First-principles data

Crystal  Symmetry  Functional  Remark  Result
Fe3GeC2  P6_3/mmc  PBE  another spin order may be lower  total magnetic moment per formula unit 2.03 μB
CrGeTe2  P4/mmm  r2SCAN+rVV10  -  total spin moment 4.0 μB per formula unit
Ag3B7O13Cl  F-43c  r2SCAN  -  net moment 0.00 μB per formula unit
Ir2Co3Ag  P3m1  PBEsol  another spin order may be lower  total spin moment 5.95 μB/formula unit
PdCo  R-3m  LDA  -  total magnetic moment 2.16 μB/formula unit
TiS3  P2_1/m  r2SCAN+rVV10  -  magnetic moment per formula unit 0.00 μB
Re3Ta3Si2B  P-62m  r2SCAN  -  net moment 0.00 μB/formula unit
PdBaAs  P2_13  r2SCAN  -  net moment 0.00 μB/formula unit